NaCsPH (space group P3m1) by MACE-MPA-0 (machine-learned potential) -> wavenumber of the lowest-lying optical phonon at the Brillouin zone centre (negative if imaginary) 81.57 1/cm
RuCrNb₂ (space group P4/mmm) by DFT (r2SCAN) -> real part of the relative permittivity at 633 nm -3.4, imaginary relative permittivity (2nk) at 633 nm 38
Al₃PdMg₃Ge₂ (space group P6̄2m) by hybrid DFT (HSE06) -> bulk modulus B 82 GPa
spinel Rh₂MgO₄ by DFT (r2SCAN) -> hull distance 0.0 meV per atom, cohesive energy 4.92 eV atom⁻¹, density 6.26 g/cm³
SnIrCa (space group P4/nmm) by r2SCAN+rVV10 -> mean Bader charge on calcium atoms 1.36 e, mean Bader charge on iridium atoms -1.15 e, mean Bader charge on tin atoms -0.21 e
Al₁₂Ga₃Zn (space group P4/mmm) by DFT (r2SCAN) -> modulus of rigidity (G) 29.5 GPa, Young's modulus E 79.3 GPa, transverse contraction ratio 0.34, density 3.88 g/cm³, incompressibility K 84.1 GPa, universal anisotropy index A^U 0.05
WMgN₂ (space group P6₃/mmc) by SevenNet-0 (machine-learned potential) -> volume per atom 10 Å3/atom
Ta3Nb4 (space group I4/mmm) by DFT (r2SCAN) -> bulk modulus B 187 GPa
finnemanite (Pb₅As₃O₉Cl), arsenic 3d core state, reference: arsenic, in space group 166 by DFT (r2SCAN) -> BE relative to the VBM 41.57 eV, XPS binding energy shift -0.13 eV, initial-state contribution to the core-level shift -1.48 eV, screening contribution to ΔEB 1.35 eV
In₂CoSc (space group Cmcm) by r2SCAN+SOC -> orbital contribution to the Co magnetic moment with spins oriented along the a axis 0.061 μ_B
ScTlSe₄ (space group P4/nbm) by r2SCAN+rVV10 -> avg. Bader vol. (Tl) 30.8 Å^3, avg. Bader vol. (Sc) 10.9 Å^3, avg. Bader vol. (Se) 26.7 Å^3
BaSi₆N₈ (space group Imm2) by r2SCAN with HSE06 band edges (remark: only lower bounds) -> p-type pinning level above the valence band edge 0.57 eV, n-type Fermi-level limit below the conduction band edge 0.05 eV
Cu₂Br₃Cl (space group Pm) by rVV10 -> wavenumber of the lowest-lying optical phonon at the Brillouin zone centre (negative if imaginary) 40.67 1/cm
Ga₄BP₅(112̄0) slab (space group R3m), film thickness 7.4 Å by optB86b-vdW -> theoretical band gap Eg 1.1 eV
ZrCd₂BiO₆ (space group R3) by DFT (r2SCAN) -> Zr–O nearest-neighbor distance 2.06 angstrom, Bi–O nearest-neighbor distance 2.20 angstrom, Cd–O nearest-neighbor distance 2.22 angstrom
Na2MnCl4 (space group Pbam) by hybrid DFT (HSE06) -> theoretical band gap Eg 5.2 eV